First-principles data

| crystal | symmetry | theory | remark | result |
|---|---|---|---|---|
| Cr₂S₃ (chromium sulfide) | P2₁/m | r2SCAN | - | magnetic moment per formula unit 0.00 μB |
| Al₄Ni₂CoFeIr₄Zr₄ | I4̄2m | GAM | another spin order may be lower | magnetic moment per formula unit 2.55 μB |
| PaLaN₂Se | I4mm | r²SCAN+rVV10 | - | M_tot 0.00 μB per formula unit |
| CoAs (cobalt arsenide) | Pnma | PBEsol | - | total spin moment 0.00 μB/formula unit |
| UMn₂Ge₂ (uranium manganese germanide) | I4/mmm | r2SCAN | - | magnetic moment 0.00 μB per formula unit |
| ZrZn₂ intermetallic | P6/mmm | PBE | - | magnetic moment 0.00 μB per formula unit |
| Sr4Sn2N | I41/amd | r2SCAN | - | total magnetic moment 0.54 μB/formula unit |
| FeCo₅Pd₂ intermetallic | P3m1 | r2SCAN | another spin order may be lower | total spin moment per formula unit 12.34 μB |
| NiScO(BO3) | Pmc21 | r²SCAN+U | - | total spin moment 0.00 μB per formula unit |
| Re₁₁Pd₂Al₇ intermetallic | P4/mmm | PBE | - | net magnetic moment 0.00 μB per formula unit |
| Zr₂FeGaC (zirconium iron gallium carbide) | P4/mmm | PBEsol | not the ground state | total spin moment per formula unit 1.67 μB |
| BaRuOsO₆ (barium ruthenium osmium oxide) | P2/m | r2SCAN | - | total magnetic moment per formula unit 4.00 μB |